Calculated properties

| crystal | symmetry | system | theory | result |
|---|---|---|---|---|
| Ta4Nb2C3 | P3m1 | N substituting for C (site 1 of 3), 1 in 12 | GGA-PBEsol | substitutional energy -1.05 eV |
| tetragonal Sc₄CBi₂ | I4/mmm | - | r²SCAN | avg. Im ε_inter for λ from 800 to 2500 nm 21 |
| cubic Y₈S₇ | Fm-3m | - | r²SCAN | L* value 82; colour parameter a* 2; CIELAB yellow-blue coordinate b* 14; CIELAB chroma C* 14 |
| orthorhombic Ti₃CoAu | Cmcm | - | r²SCAN | magnitude of the spin contribution to the cobalt magnetic moment in the presence of SOC 1.40 Bohr magnetons; total spin moment (SOC included) 1.29 μB per formula unit |
| orthorhombic Fr₂Ag₂ZrSe₄ | C222 | - | r²SCAN+rVV10 | electron m* (∥ b) 0.30 m_0; electron m* (∥ a) 0.34 m_0; effective electron mass in the c direction 0.45 m_0 |
| monoclinic BaYAgO₃ | P2₁/m | - | r²SCAN | number of electrons in occupied 4d states per Ag atom 9.7; normalized first moment of the occupied Ag 4d projected density of states about the VBM -2.72 eV; number of electrons in occupied 5p states per Ba atom 5.8; normalized first moment of the occupied Ba 5p projected density of states about the VBM -11.02 eV; number of electrons in occupied 4d states per Y atom 1.2; normalized first moment of the occupied Y 4d projected density of states about the VBM -2.21 eV |
| hexagonal YCo₆Sn₆ | P6/mmm | - | r²SCAN | R at λ = 450 nm 47 %; R at λ = 550 nm 51 %; R at λ = 633 nm 49 %; R at λ = 650 nm 49 % |
| TiC(100) deposited on PbTe(100) | - | - | r²SCAN+rVV10 | shortest nearest-neighbor distance across the interface 2.17 angstrom |